First-principles data

MoSi$_2$N$_4$/WSeS bilayer by r2SCAN+rVV10 with HSE06 band edges -> conduction band offset of the top layer with respect to the bottom layer 0.418 eV
GaTe/phosphorene bilayer by r2SCAN+rVV10 with HSE06 band edges -> conduction band offset of the top layer with respect to the bottom layer 0.237 eV
SnSb$_2$Te$_4$/phosphorene bilayer by r2SCAN+rVV10 with HSE06 band edges -> conduction band offset of the top layer with respect to the bottom layer -0.634 eV
MoSeS/SnSe$_2$ bilayer by r2SCAN+rVV10 with HSE06 band edges -> conduction band offset of the top layer with respect to the bottom layer 0.713 eV
PtSSe/SnSb$_2$Te$_4$ bilayer by r2SCAN+rVV10 with HSE06 band edges -> conduction band offset of the top layer with respect to the bottom layer 0.646 eV
In2Se3-up/SnSe bilayer by r2SCAN+rVV10 with HSE06 band edges (remark: unreliable, as it has next to no gap) -> conduction band offset of the top layer with respect to the bottom layer -1.544 eV
MoTeS/WS$_2$ bilayer by r2SCAN+rVV10 with HSE06 band edges -> conduction band offset of the top layer with respect to the bottom layer -0.924 eV
MoSe$_2$/phosphorene bilayer by r2SCAN+rVV10 with HSE06 band edges -> conduction band offset of the top layer with respect to the bottom layer 0.002 eV
GaGeTe on BiOBr by r2SCAN+rVV10 with HSE06 band edges -> conduction band offset of the top layer with respect to the bottom layer 1.09 eV
MoSeTe/Mo$_{0.75}$W$_{0.25}$S$_2$ bilayer by r2SCAN+rVV10 with HSE06 band edges -> conduction band offset of the top layer with respect to the bottom layer 0.626 eV